Computed values

At the r²SCAN+D3(BJ) level, Te-site Se in ordered W0.75Mo0.25S1.75Te0.25 in P3m1, #156 (1 in 4) shows a substitution energy of -1.27 eV.
At the r²SCAN+rVV10 level, ZnGa2O4(100)/Ir(100) (remark: this method missed its lab check) shows a static permittivity of the film along the normal of 10.5.
At the HSE06 level, MoCs2O2S2 in P21/c, #14 shows a calculated least direct gap of 3.36 eV and a calculated band gap with spin-orbit coupling of 3.34 eV.
At the r2SCAN level, Sn3S in Pmm2, #25 (remark: doubtful) shows a density of states within about 0.2 eV of the Fermi level of 0.336 states/eV per atom and a mean Fermi velocity of 8.226 10⁵ m/s.
At the r²SCAN with HSE06 band edges level, O-site N in silver fluorophosphate in C2/c, #15 (site 8f at 0.18 0.34 0.32) (remark: further charges may be stable) shows a zero phonon line (hole capture at charge -1) of 1.54 eV, a relaxation energy (hole capture at charge -1) of 0.44 eV, a classical barrier to nonradiative capture (hole capture at charge -1) of 0.69 eV and an emission peak if radiative (hole capture at charge -1) of 1.10 eV.
At the r²SCAN+rVV10 level, AlBe3AgTe5 in P1, #1 shows a density of 5.26 g/cm³, an energy above competing phases of 27 meV/atom and a cohesive energy of 3.52 eV/atom.
According to r²SCAN+U, SrMnSe2O6 in P21/c, #14 has a shear modulus of 18.9 GPa, a Young's modulus of 48.1 GPa, a Poisson ratio of 0.27, a density of 4.14 g/cm³, a hydrostatic bulk modulus of 34.6 GPa and a universal anisotropy index of 0.64.
At the r²SCAN+rVV10 level, Bi2Sr6SbI3 in C2/m, #12 shows a formation energy of -1.50 eV per atom.